Computed values

orthorhombic GaAg2Pd (space group Fmmm, #69) by LDA => electronic density of states near the Fermi level (within about 0.4 eV) 0.313 states/eV per atom
triclinic VTi2ZrS8 (space group P-1, #2), v_S (q = 0) center (site 3 of 4), 36-atom simulation cell by HSE06 => electronic density of states near the Fermi level (within about 0.4 eV) 0.025 states/eV per atom, spin polarization near EF 73.69 %, total spin moment per cell 5 Bohr magnetons, highest spin magnetic moment among all atomic sites 1.763 Bohr magnetons
orthorhombic FeZr2Sc (space group Pnma, #62), W_Sc center, 25% W substitution by SCAN+rVV10 => electronic density of states near the Fermi level (within about 0.4 eV) 1.055 states/eV per atom
tetragonal GaAg2GeTe4 (space group I-4, #82) by PBEsol => electronic density of states near the Fermi level (within about 0.4 eV) 0.314 states/eV per atom
YIrSi3 (space group I4mm), Ga substituting for Si (5-fold site), 1 in 15 by r²SCAN+D3(BJ)+SOC => electronic density of states near the Fermi level (within about 0.4 eV) 0.256 states/eV per atom
tetragonal Al5Fe (space group I4/mcm, #140), V_Fe (q = 0) center, 24-atom simulation cell by HISS => electronic density of states near the Fermi level (within about 0.4 eV) 0.321 states/eV per atom
orthorhombic Pd2B (space group Pnnm, #58) by N12-SX => electronic density of states near the Fermi level (within about 0.4 eV) 0.203 states/eV per atom
Sc6AsP2Sb3 (space group C2/m) by BEEF-vdW => electronic density of states near the Fermi level (within about 0.4 eV) 0.239 states/eV per atom